DFT results

According to DFT-r2SCAN, Ba3Pd7In2 (#166) has a formation energy from the elements of -0.63 eV per atom.
At the DFT-r2SCAN level, La4Hf3O12 (#2) shows a formation energy from the elements of -3.74 eV per atom.
At the DFT-r2SCAN level, HfRh3In2 (Cmmm) shows a formation energy from the elements of -0.74 eV per atom.
According to DFT-PBEsol, BaP2O6 (#162) has a formation energy from the elements of -2.43 eV per atom.
According to DFT-r2SCAN, pyroxene CaNiGe2O6 has a formation energy from the elements of -2.06 eV per atom.
According to DFT-r2SCAN, Ca4Cu5O10 (#67) has a formation energy from the elements of -1.82 eV per atom.
At the r²SCAN+rVV10 level, La5GaSe8 (#82) shows a formation energy from the elements of -2.12 eV per atom.
According to DFT-PBEsol, YNiSiN (#129) has a formation energy from the elements of -1.25 eV per atom.
At the r²SCAN+rVV10 level, Rb2AgSbS4 (P21/c) shows a formation energy from the elements of -0.79 eV per atom.
At the DFT-HSE06 level, Ba2NiCd (R3m) shows a formation energy from the elements of -0.09 eV per atom.
At the WC level, HfPdCuIn (#216) (remark: doubtful: it includes the strain energy of another functional's geometry) shows a formation energy from the elements of -0.47 eV per atom.
At the DFT-r2SCAN level, Pb2PtNpO6 (#12) shows a formation energy from the elements of -1.83 eV per atom.